Computed values

Lu2Co3CuB4 [P-4m2, No. 115] by DFT-r2SCAN → volume of the conventional unit cell 109.1 Å³, number of formula units Z 1
CeSnBi2 [C2/m] by DFT-PBEsol → cell volume 219.7 Å³, number of atoms in the cell 8, volume per atom 27.46 Å³
Sc2Cu2Bi [P4/mbm, No. 127] by DFT-r2SCAN → conventional cell volume (Z = 2) 189.3 Å³, volume per atom 18.93 Å³
ordered Ta0.25Nb0.75N [Cm, No. 8] by DFT-PBEsol → conventional cell volume 170.5 Å³, number of atoms in the cell 16, volume per atom 10.66 Å³